## 2H-CuInO2 (P63/mmc), F on O's site, in the growth that favours it most
r2SCAN with HSE06 band edges results
formation energy with Fermi level in mid gap: 1.15 eV

## hexagonal Pt$_{2}$As (P6$_{3}$/mmc)
r²SCAN results
permittivity at 633 nm (ε1): -6.3
permittivity at 633 nm (ε2): 23

## D03 Fe$_{3}$Ga
rMS-RPBEl results
net moment: 1.74 μB/atom

## orthorhombic Ba$_{2}$YScS$_{5}$ (Cmc2$_{1}$)
r2SCAN+rVV10 results
shear modulus: 28.9 GPa
Young's modulus: 73.4 GPa
Poisson ratio: 0.27
density: 4.04 g/cm³
hydrostatic bulk modulus: 51.7 GPa
universal anisotropy index: 0.43

## tetragonal Hf$_{3}$Fe$_{2}$Pd (P4/mmm)
r²SCAN results
mean interband ε2 from 800 to 2500 nm: 24

## monoclinic In$_{3}$YSb$_{2}$Se$_{6}$ (Cm)
GGA-PBEsol results
remark: without LO-TO splitting
top optical phonon: 184 cm-1

## trigonal La$_{2}$Ni$_{6}$Al (P$\bar{3}$m1)
r²SCAN results
permittivity at 633 nm (ε1): -2.2
permittivity at 633 nm (ε2): 24

## rhombohedral CoBO$_{3}$ (R$\bar{3}$c), B-site vacancy
r2SCAN with HSE06 band edges results
unpaired electrons (charge 0): 3
unpaired electrons (charge -1): 2
unpaired electrons (charge -2): 1

## orthorhombic UNbO$_{5}$ (P222$_{1}$)
r2SCAN+U shifted to the HSE06 gap results
onset of direct absorption at 1 per μm: 3.68 eV
calculated onset above band gap: 0.56 eV
onset of direct absorption at 10 per μm: 4.56 eV
direct absorption at 589 nm: 0.00 per μm
efficiency of an ideal solar cell 0.5 μm thick by direct absorption: 0.6 %

## YVOSe2 (C2/m), spins ferromagnetic
GGA-PBEsol results
net moment: 0.40 μB/atom

## delta1-lithium zinc phosphate, 300 K
r²SCAN results
lattice thermal conductivity (a): 6.3 W/(m K)
lattice thermal conductivity (b): 8.1 W/(m K)
lattice thermal conductivity (c): 7.5 W/(m K)

## Ca4Rh (Cmce)
r2SCAN+rVV10 results
unscreened plasma energy of free electrons: 3.19 eV
least unscreened plasma energy over polarisations: 3.06 eV
lowest plasmon: 9.45 eV
plasmonic quality −ε1/ε2 at 633 nm: 1.0
sunlight absorbed by an opaque piece: 35 %
daylight through a 10 nm film: 54 %

## triclinic Ba$_{3}$NbO$_{6}$ (P1)
r2SCAN+rVV10 results
energy of formation: -2.93 eV/atom

## Zn0.5Cd0.5Se/Cd0.3125Mg0.6875S0.3125Se0.6875 on InP(001)
HSE06 + spin-orbit coupling results
electron barrier from the first layer into the second: 0.486 eV
hole barrier from the first layer into the second: 0.631 eV
calculated first layer's gap: 1.75 eV
calculated second layer's gap: 2.87 eV

## K2PtRh2O6 (C2/m)
r²SCAN results
cohesive energy with spin-orbit coupling: 4.31 eV/atom

## monoclinic CeGd$_{3}$S$_{6}$ (P2$_{1}$/m)
r²SCAN results
nearest neighbours (Gd–S): 2.70 Å
nearest neighbours (Ce–S): 2.92 Å